Calculated properties

- rhombohedral zirconium niobium carbide (ZrNbC$_{2}$) (R-3m, no. 166): DFT (r2SCAN) plasma frequency 5.7 eV, root mean square electron velocity on the Fermi surface 0.70 ×10⁶ m/s, Allen–Dynes logarithmically averaged phonon energy 32 meV, ħω̄_2 45 meV, product λ⟨ω²⟩ of electron-phonon coupling strength and mean-square phonon energy 1300 meV², energy below which phonons contribute 50% of the EPC constant λ 27 meV
- hexagonal HfTa$_{2}$ intermetallic (P6$_{3}$/mmc, no. 194): PBEsol + spin-orbit coupling plasma frequency 2.9 eV, root mean square electron velocity on the Fermi surface 0.21 ×10⁶ m/s, Fermi-level density of states g(E$_{F}$) summed over spin 1.38 per eV per atom, EPC constant λ 0.70, transport EPC parameter 0.71, energy below which phonons contribute 50% of the transport coupling constant λ$_{tr}$ 12 meV
- L12 ZrIr$_{3}$ (Pm-3m, no. 221): PBEsol + spin-orbit coupling plasma frequency 5.7 eV, root mean square electron velocity on the Fermi surface 0.50 ×10⁶ m/s, Fermi-level density of states g(E$_{F}$) summed over spin 0.76 per eV per atom, EPC constant λ 0.37, transport EPC parameter 0.36, energy below which phonons contribute 50% of the transport coupling constant λ$_{tr}$ 17 meV
- TaCr2 (Fd-3m): DFT (r2SCAN) plasma frequency 4.2 eV, root mean square electron velocity on the Fermi surface 0.32 ×10⁶ m/s, Allen–Dynes logarithmically averaged phonon energy 21 meV, ħω̄_2 26 meV, product λ⟨ω²⟩ of electron-phonon coupling strength and mean-square phonon energy 500 meV², energy below which phonons contribute 50% of the EPC constant λ 22 meV
- HoNi2Si2 (I4/mmm): DFT (r2SCAN) plasma frequency 5.1 eV, root mean square electron velocity on the Fermi surface 0.47 ×10⁶ m/s, Fermi-level density of states g(E$_{F}$) summed over spin 0.68 per eV per atom, EPC constant λ 0.43, transport EPC parameter 0.49, energy below which phonons contribute 50% of the transport coupling constant λ$_{tr}$ 18 meV
- hexagonal hafnium nickel antimonide (Hf$_{6}$NiSb$_{2}$) (P-62m, no. 189): DFT (r2SCAN) plasma frequency 3.3 eV, root mean square electron velocity on the Fermi surface 0.39 ×10⁶ m/s, Allen–Dynes logarithmically averaged phonon energy 13 meV, ħω̄_2 15 meV, product λ⟨ω²⟩ of electron-phonon coupling strength and mean-square phonon energy 81 meV², energy below which phonons contribute 50% of the EPC constant λ 12 meV
- SmPd2Ge2 (I4/mmm): DFT (r2SCAN) plasma frequency 5.5 eV, root mean square electron velocity on the Fermi surface 0.70 ×10⁶ m/s, Fermi-level density of states g(E$_{F}$) summed over spin 0.44 per eV per atom, EPC constant λ 0.51, transport EPC parameter 0.53, energy below which phonons contribute 50% of the transport coupling constant λ$_{tr}$ 10 meV
- orthorhombic YNiGa$_{2}$ intermetallic (Cmcm, no. 63): DFT (r2SCAN) plasma frequency 4.0 eV, root mean square electron velocity on the Fermi surface 0.55 ×10⁶ m/s, Allen–Dynes logarithmically averaged phonon energy 15 meV, ħω̄_2 17 meV, product λ⟨ω²⟩ of electron-phonon coupling strength and mean-square phonon energy 87 meV², energy below which phonons contribute 50% of the EPC constant λ 15 meV
- orthorhombic NdPt intermetallic (Cmcm, no. 63): DFT (r2SCAN) plasma frequency 5.3 eV, root mean square electron velocity on the Fermi surface 0.64 ×10⁶ m/s, Allen–Dynes logarithmically averaged phonon energy 9.2 meV, ħω̄_2 11 meV, product λ⟨ω²⟩ of electron-phonon coupling strength and mean-square phonon energy 40 meV², energy below which phonons contribute 50% of the EPC constant λ 9.8 meV
- hexagonal hafnium molybdenum phosphide (HfMoP) (P-62m, no. 189): PBEsol + spin-orbit coupling plasma frequency 2.4 eV, root mean square electron velocity on the Fermi surface 0.30 ×10⁶ m/s, Fermi-level density of states g(E$_{F}$) summed over spin 0.36 per eV per atom, EPC constant λ 0.24, transport EPC parameter 0.25, energy below which phonons contribute 50% of the transport coupling constant λ$_{tr}$ 22 meV
- ZrSiTe (P4/nmm): PBEsol + spin-orbit coupling plasma frequency 1.8 eV, root mean square electron velocity on the Fermi surface 0.52 ×10⁶ m/s, Fermi-level density of states g(E$_{F}$) summed over spin 0.09 per eV per atom, EPC constant λ 0.09, transport EPC parameter 0.09, energy below which phonons contribute 50% of the transport coupling constant λ$_{tr}$ 26 meV
- YNiGa4 (Cmcm): DFT (r2SCAN) plasma frequency along the a axis 5.5 eV, plasma frequency along the b axis 3.7 eV, plasma frequency ω$_{p}$ along c 5.0 eV
- trigonal TiNbMo intermetallic (P3m1, no. 156): DFT (r2SCAN) plasma frequency along the a axis 4.6 eV, plasma frequency ω$_{p}$ along c 6.1 eV
- tetragonal Rh$_{2}$ZrIn intermetallic (I4/mmm, no. 139): DFT (r2SCAN) plasma frequency 4.5 eV, root mean square electron velocity on the Fermi surface 0.67 ×10⁶ m/s, Allen–Dynes logarithmically averaged phonon energy 14 meV, ħω̄_2 16 meV, product λ⟨ω²⟩ of electron-phonon coupling strength and mean-square phonon energy 57 meV², energy below which phonons contribute 50% of the EPC constant λ 15 meV
- tetragonal ordered Hf$_{0.5}$Ti$_{0.5}$N (P4/mmm, no. 123): DFT (r2SCAN) plasma frequency 7.9 eV, root mean square electron velocity on the Fermi surface 0.79 ×10⁶ m/s, Fermi-level density of states g(E$_{F}$) summed over spin 0.40 per eV per atom, EPC constant λ 1.03, transport EPC parameter 1.43, energy below which phonons contribute 50% of the transport coupling constant λ$_{tr}$ 20 meV
- GaTi4N3 (P63/mmc): DFT (r2SCAN) plasma frequency along the a axis 1.6 eV, plasma frequency ω$_{p}$ along c 1.7 eV
- hexagonal HoNiAl intermetallic (P-62m, no. 189): DFT (r2SCAN) plasma frequency 4.1 eV, root mean square electron velocity on the Fermi surface 0.38 ×10⁶ m/s, Allen–Dynes logarithmically averaged phonon energy 13 meV, ħω̄_2 18 meV, product λ⟨ω²⟩ of electron-phonon coupling strength and mean-square phonon energy 180 meV², energy below which phonons contribute 50% of the EPC constant λ 12 meV
- cubic zinc indium sulfide (ZnIn$_{5}$S$_{8}$) (F-43m, no. 216): DFT (r2SCAN) plasma frequency 2.9 eV, root mean square electron velocity on the Fermi surface 0.60 ×10⁶ m/s, Fermi-level density of states g(E$_{F}$) summed over spin 0.20 per eV per atom, EPC constant λ 0.53, transport EPC parameter 0.54, energy below which phonons contribute 50% of the transport coupling constant λ$_{tr}$ 21 meV
- A15 V$_{3}$Ir: DFT (r2SCAN) plasma frequency 4.0 eV, root mean square electron velocity on the Fermi surface 0.44 ×10⁶ m/s, Allen–Dynes logarithmically averaged phonon energy 25 meV, ħω̄_2 28 meV, product λ⟨ω²⟩ of electron-phonon coupling strength and mean-square phonon energy 180 meV², energy below which phonons contribute 50% of the EPC constant λ 28 meV
- half-Heusler MgPdSb (F-43m): DFT (r2SCAN) plasma frequency 6.3 eV, root mean square electron velocity on the Fermi surface 0.89 ×10⁶ m/s, Allen–Dynes logarithmically averaged phonon energy 13 meV, ħω̄_2 16 meV, product λ⟨ω²⟩ of electron-phonon coupling strength and mean-square phonon energy 97 meV², energy below which phonons contribute 50% of the EPC constant λ 15 meV
- cubic calcium iridium germanide (Ca$_{3}$Ir$_{4}$Ge$_{4}$) (I-43m, no. 217): DFT (r2SCAN) plasma frequency 2.1 eV, root mean square electron velocity on the Fermi surface 0.21 ×10⁶ m/s, Allen–Dynes logarithmically averaged phonon energy 13 meV, ħω̄_2 17 meV, product λ⟨ω²⟩ of electron-phonon coupling strength and mean-square phonon energy 230 meV², energy below which phonons contribute 50% of the EPC constant λ 15 meV
- orthorhombic SrAg intermetallic (Pnma, no. 62): DFT (r2SCAN) plasma frequency along the a axis 3.6 eV, plasma frequency along the b axis 3.9 eV, plasma frequency ω$_{p}$ along c 2.9 eV
- tetragonal niobium sulfide (Nb$_{5}$S$_{4}$) (I4/m, no. 87): DFT (r2SCAN) plasma frequency along the a axis 2.5 eV, plasma frequency ω$_{p}$ along c 3.9 eV
- tetragonal yttrium iridium silicide (YIrSi$_{3}$) (I4mm, no. 107): PBEsol + spin-orbit coupling plasma frequency 3.9 eV, root mean square electron velocity on the Fermi surface 0.61 ×10⁶ m/s, Fermi-level density of states g(E$_{F}$) summed over spin 0.26 per eV per atom, EPC constant λ 0.38, transport EPC parameter 0.37, energy below which phonons contribute 50% of the transport coupling constant λ$_{tr}$ 17 meV